First-principles data

Crystal	Symmetry	Functional	Real permittivity ε′ at 633 nm	Imaginary permittivity ε″ at 633 nm
Cu3Au2	C2/m	r2SCAN	-9.7	9.0
CaPtIn	P-62m	r2SCAN	-9.9	14
Zn3La2Ba	P4/mmm, tetragonal	r2SCAN	-5.9	19
Ni6MoTi	Pmm2, orthorhombic	r2SCAN	4.4	38